r2SCAN+rVV10 predicts that a 2D slab of orthorhombic germanium(II) oxide in Pmn2₁ (1 layer) has a surface ionisation energy of 6.1 eV.
r2SCAN+rVV10 gives C6H3CsN2O6 in P-1 a bulk elastic modulus of 21 GPa.
r²SCAN predicts that orthorhombic Sc₂SnO₅ in Pbcn (no spin) has an E_form of -3.1 eV per atom.
PET-OMat-S (machine-learned potential) predicts that orthorhombic W₂MoCo₃ in Pmm2 has an E_form of 0.1 eV per atom.
r²SCAN gives a neutral missing Sb atom (4-fold site) in tetragonal Ba₂Pd₄SnSb₃ in P-4m2 (30-atom cell, from the pure elements) an E_f of 1.9 eV.
r²SCAN predicts that monoclinic AuPS₂ in Pm has a NLO coefficient d_powder of 16.4 pm/V, a largest nonlinear optical coefficient d with fundamental and second harmonic polarised in the same direction of 21.8 pm/V and a Miller's delta of 0.070 pm/V.
HSE06 with spin–orbit coupling gives electrons in BaHf(PO4)2 in P-3m1 a (PF/τ)_max (300 K) of 3.7 ×10¹⁰ W/(m K² s), a (PF/τ)_max (600 K) of 10 ×10¹⁰ W/(m K² s) and a (PF/τ)_max (900 K) of 16 ×10¹⁰ W/(m K² s).
r²SCAN gives Ba3Eu2Si2N6 in C2/c an electron band mass of 1.60 m_e.
r2SCAN with HSE06 band edges predicts that a Bi-on-Ta antisite in orthorhombic bismuth tantalate in Pnna (remark: further charges may be stable) has a zero-phonon transition energy for electron capture by the q = -1 defect of 2.32 eV, a Franck-Condon shift dFC for capture of an electron by a center of charge -1 of 0.82 eV, a mean energy of the phonons coupled to electron capture by a center of charge -1 of 72 meV, a lower-bound estimate of the Huang–Rhys parameter S for electron trapping in charge state -1 of 11.3, a classical electron capture barrier for charge state -1 of 0.69 eV and a PL peak position for radiative electron capture by the -1 charge state of 1.50 eV.
r2SCAN+rVV10 gives Ir (111)/Mg₂Si (111) a d_min (film–substrate) of 2.36 angstrom and an interface dipole barrier of 2.59 eV.
r²SCAN predicts that orthorhombic AgZnIn₂ in Amm2 has a free-carrier plasma frequency of 8.10 eV, an rms band velocity at the Fermi level of 13.1 ×10⁵ m/s, a ρ·λ of 10.2 ×10⁻¹⁶ Ω m², a lowest plasma frequency ωp of 7.27 eV, a max. plasma freq. of 8.76 eV and a ρ0λ along the best axis of 8.76 ×10⁻¹⁶ Ω m².
r2SCAN with spin–orbit coupling predicts that electron transport in monoclinic Bi₄GeS₇ in Cm (remark: The undoped crystal's own electrons and holes change the coefficient by 10 μV/K or more up to 10¹⁹ per cm³ at 600 K and up to 10¹⁹ at 900 K, and the second set's often at heavier doping and lower temperature too. Those values hang on the gap, and on giving electrons and holes the same relaxation time. r2SCAN usually makes a gap too narrow. HSE06 gives these bands a gap of 0.56 eV) has a (PF/τ)_max (300 K) of 2.5 ×10¹⁰ W/(m K² s), a (PF/τ)_max (600 K) of 6.4 ×10¹⁰ W/(m K² s) and a (PF/τ)_max (900 K) of 14 ×10¹⁰ W/(m K² s).
r²SCAN gives monoclinic Ba₂Sr₃Ga₂ in C2/m a modulus of elasticity in shear of 7.9 GPa, an E-modulus of 20.1 GPa, a Poisson's ratio σ of 0.28, a mass per unit volume of 3.72 g/cm3, a modulus of hydrostatic compression of 15.1 GPa and an A^U of 0.61.
r²SCAN predicts that monoclinic Ba₂Pt₆SnSb in C2/m has a real permittivity ε′ at 633 nm of -0.62 and an imaginary part of the relative permittivity at 633 nm of 20.
HSE06 predicts that hexagonal NaAgBrCl in P-6m2 has a computed smallest direct band-gap energy Eg,dir of 3.21 eV and a computed band-gap energy (incl. SOC) of 3.03 eV.
r2SCAN+rVV10 gives triclinic MgAl₂Te₃Se in P1 an E_form of -0.8 eV per atom.
r2SCAN with spin–orbit coupling predicts that electron transport in hexagonal SrInAsO in P6₃mc has a thermoelectric power (TEP) at room temperature with doping of 1e+18 per cubic centimetre of -257 μV/K, a thermoelectric power (TEP) at room temperature with doping of 1e+19 per cubic centimetre of -96 μV/K and a thermoelectric power (TEP) at room temperature with doping of 1e+20 per cubic centimetre of -30 μV/K.
r²SCAN gives Ca14LaMg in P4/mmm a modulus of elasticity in shear of 10.4 GPa, an E-modulus of 26.2 GPa, a Poisson's ratio σ of 0.26, a mass per unit volume of 1.81 g/cm3, a modulus of hydrostatic compression of 18.4 GPa and an A^U of 3.1.
r2SCAN+rVV10 with HSE06 band edges gives MgI₂ (0001)/NaYS₂ (0001) a hole barrier from MgI₂ into NaYS₂ of -2.37 eV and an electron barrier from NaYS₂ into MgI₂ of -1.41 eV.
HSE06 gives Na3Li3Lu4O9 in P21/m an ε_inf of 3.19, a frequency of the softest optical mode at the Brillouin-zone center of 31 cm-1 and a max. Gamma-point phonon frequency (incl. LO/TO splitting) of 792 cm-1.
r²SCAN predicts that monoclinic Pt₂Ag₃Au₄ in C2/m has an elastic constant C11 of 186 GPa, an elastic constant C12 of 129 GPa, an elastic constant C13 of 149 GPa, an elastic constant C22 of 190 GPa, an elastic constant C23 of 140 GPa and an elastic constant C33 of 183 GPa.
r²SCAN gives Nb2FeSi2 in Immm an on-site magnetic moment m_Fe of 1.90 Bohr magnetons.
r²SCAN predicts that orthorhombic LaNi₂Ga₅ in Immm has a lanthanum electric field gradient (Vzz) of 9.74 ×10²¹ V/m², a quadrupole asymmetry parameter for lanthanum of 0.19, a La quadrupolar coupling constant CQ (absolute value) of 48.5 MHz, a highest NQR transition frequency for La of 10.4 MHz, a nickel electric field gradient (Vzz) of -0.80 ×10²¹ V/m² and a quadrupole asymmetry parameter for nickel of 0.47.
PBEsol gives rhombohedral Ag₂Ni₃In in R-3m (remark: without LO-TO splitting) a highest Γ-point phonon frequency of 335 cm-1.
r²SCAN gives monoclinic NiPdSi₂ in P2₁/m a modulus of elasticity in shear of 72.7 GPa, an E-modulus of 191 GPa, a Poisson's ratio σ of 0.32, a mass per unit volume of 6.86 g/cm3, a modulus of hydrostatic compression of 172 GPa and an A^U of 1.3.
r²SCAN gives Y4In2O in I4/mmm an optical reflectivity R at 450 nm of 44 %, an optical reflectivity R at 550 nm of 44 %, an optical reflectivity R at 633 nm of 51 % and an optical reflectivity R at 650 nm of 50 %.
r2SCAN with spin–orbit coupling predicts that trigonal SrMg₂CrH₈ in P-3m1 has a spin-only magnetisation of 0.19 T.
MACE-MPA-0 (machine-learned potential) gives a neutral Mn-on-S antisite in trigonal Zr₆MnS₂ in P31m (27-atom cell, from the pure elements) an E_f of 2.8 eV.
HSE06 with spin–orbit coupling predicts that wurtzite Ge₀.₅Si₀.₅ in P6₃mc has an undoped thermopower S at 600 K with relaxation time inversely proportional to the DOS of 617 μV/K and an undoped thermopower S at 900 K with relaxation time inversely proportional to the DOS of 393 μV/K.
r²SCAN predicts that tetragonal ScAu₂ in I4/mmm has a high-energy cut-off of the phonon spectrum of 33 meV.
r²SCAN gives orthorhombic Mg₃Rh₂In in Cmmm a mean Bader effective charge QB of Mg of 1.53 e, a mean Bader effective charge QB of Rh of -1.95 e and a mean Bader effective charge QB of In of -0.69 e.
r2SCAN+rVV10 shifted to the HSE06 gap gives C6H18Cl4P2Re in P21/c a photon energy at which the direct absorption coefficient reaches 1 μm⁻¹ of 3.11 eV, a computed blueshift of the absorption onset from the bandgap of 0.53 eV, a photon energy at which the direct absorption coefficient reaches 10 μm⁻¹ of 3.16 eV, a linear absorption coefficient (direct transitions, 589 nm) of 0.00 per μm and an ideal PCE at 0.5 μm absorber thickness (direct transitions only) of 1.8 %.